DFT results

Al2AsP [I-42d], at 600 K
functional: r2SCAN
frequency below which heat is carried (50%): 64 cm-1
frequency below which heat is carried (90%): 151 cm-1

Ruddlesden-Popper Mn2O7Sr3, at 300 kelvin
functional: r²SCAN+U
frequency below which heat is carried (50%): 83 cm-1
frequency below which heat is carried (90%): 344 cm-1

MgO4Se [Cmcm], at 600 kelvin
functional: r2SCAN
frequency below which heat is carried (50%): 93 cm-1
frequency below which heat is carried (90%): 236 cm-1

R-MnO2, at 600 kelvin
functional: r²SCAN+U
frequency below which heat is carried (50%): 132 cm-1
frequency below which heat is carried (90%): 305 cm-1

Ca3Ga2O12SiSn2 [I4_1/acd], at 600 kelvin
functional: r2SCAN
frequency below which heat is carried (50%): 63 cm-1
frequency below which heat is carried (90%): 181 cm-1

C3Ca3IrN3 [P6_3/m], at 300 kelvin
functional: r2SCAN
frequency below which heat is carried (50%): 45 cm-1
frequency below which heat is carried (90%): 162 cm-1

Ca3Fe2N4 [Imm2], at 300 kelvin
functional: r2SCAN
frequency below which heat is carried (50%): 65 cm-1
frequency below which heat is carried (90%): 192 cm-1

As3PSn2Zn2 [C2], at 600 kelvin
functional: r²SCAN+rVV10
frequency below which heat is carried (50%): 39 cm-1
frequency below which heat is carried (90%): 90 cm-1

BaSr3S4 [Cmmm], at 600 K
functional: r²SCAN+rVV10
frequency below which heat is carried (50%): 45 cm-1
frequency below which heat is carried (90%): 126 cm-1

Bi2W3O10(TeO3)2 [C2/c], at 300 K
functional: r2SCAN
frequency below which heat is carried (50%): 44 cm-1
frequency below which heat is carried (90%): 343 cm-1

AlS6Sc2Y [R3], at 300 kelvin
functional: r2SCAN
frequency below which heat is carried (50%): 53 cm-1
frequency below which heat is carried (90%): 149 cm-1

InKO6Se2 [Pnma], at 300 kelvin
functional: r2SCAN
frequency below which heat is carried (50%): 39 cm-1
frequency below which heat is carried (90%): 141 cm-1